Simulation summary

Crystal	Symmetry	Functional	Remark	Total magnetic moment [μB/formula unit]
TaNbSe	P4/nmm	optB86b-vdW	-	0.00
MnTe	P63/mmc	PBEsol	not the ground state; doubtful	3.35
CaCuPu2O8	Cmmm	r²SCAN	-	3.0
HfTi3N4	R-3m	r²SCAN	-	0.00
NaSc18S21	P-62m	r2SCAN+rVV10	-	0.00
A15 Nb3Bi	-	r²SCAN	-	0.00
wurtzite-derived Zn2SbN3	Cmc21	r²SCAN	-	0.00
AgAuNi2O4	P63/mmc	PBE+U	another spin order may be lower	2.22
UIr2Si2	I4/mmm	r²SCAN	-	0.00
Ta2CrMn2Fe	C2/m	EV93	doubtful; another spin order may be lower	3.97
Fe3Co2	I4/mmm	r²SCAN	-	12.33
Ho3AlN	Pm-3m	r²SCAN	4f moments left out	0.00
Ti2W	I4/mmm	PBE	-	0.00
LaOS	Cmce	r2SCAN+rVV10	-	0.00
Co3IrGa4	Pmmm	LDA	-	0.09
Pr2Ti3O9	P-3c1	r²SCAN	4f moments left out	0.00
ZrAu	P4/nmm	r²SCAN	-	0.00
K3Sc2PaSe6	C2/m	r2SCAN+rVV10	-	0.00
cubic CsLiMoO4	-	r2SCANh	-	0.00
Cu6MgO8	Fm-3m	r²SCAN	the magnetic order is undecided	1.98
Zr3Ta14Mn13	P4/mmm	r²SCAN	-	0.00
Bi6Nb5Se16	Cm	r2SCAN+rVV10	-	0.00
CdVO3	Cmmm	B3LYP	another spin order may be lower	1.0
WMoReC3	R3	PBE	-	0.00
Sr3BiN	Pm-3m	r2SCAN+rVV10	-	0.00
CrFe3O6	R3	PBE+U	other calculations of this phase find no net moment	8.0
Na3Bi4Te8	P-3m1	r2SCAN+rVV10	-	0.00
YWN3	C2/c	HSE06	-	0.00
MnAg2Sn	Fm-3m	PBEsol	another spin order may be lower	4.12
V4C3N	R-3m	r²SCAN	-	0.00
Ru2Rh4CoCu	C222	HSE06	another spin order may be lower	6.18
Zr2As2Te	R-3m	r2SCAN+rVV10	-	0.00